Calculated properties

1. MnFe4Co2Pt (I4/mmm): rVV10 unit cell volume (Z = 2) 201.6 Å³